Simulation summary

Task: estimate the DFT (PBEsol) result for Ti$_2$TaVSi$_4$ in No. 47.
Answer: cell volume 112.9 Å³ and number of atoms in the cell 8

Q: What does PBEsol+U give for CdZnAl$_2$Ga$_2$O$_8$ in No. 44?
A: The cell volume (28 atoms) is 292.0 Å³.

Task: estimate the DFT (r2SCAN) result for Pr$_2$CuGa$_3$ in No. 156.
Answer: cell volume 133.0 Å³ and number of formula units Z 1

Task: estimate the DFT (PBEsol) result for NbRhSb in F-43m.
Answer: cell volume 231.9 Å³ and number of formula units Z 4

Q: What does MACE-MPA-0 (machine-learned potential) give for LiLa2CuO2Se2 in P-4m2?
A: The cell volume (8 atoms) is 149.0 Å³ and the volume per atom is 18.62 Å³.

Q: What does r2SCAN+D3(BJ) give for SrAl$_2$S$_4$ in No. 97?
A: The cell volume (Z = 2) is 323.5 Å³.

Q: What does DFT (PBEsol) give for FrK$_2$Cu$_3$Sb$_2$ in No. 166?
A: The cell volume (hexagonal axes, 24 atoms) is 700.8 Å³.

Q: What does optPBE-vdW give for NbPt$_2$Se$_4$Te$_2$ in No. 12?
A: The cell volume (Z = 2) is 464.7 Å³.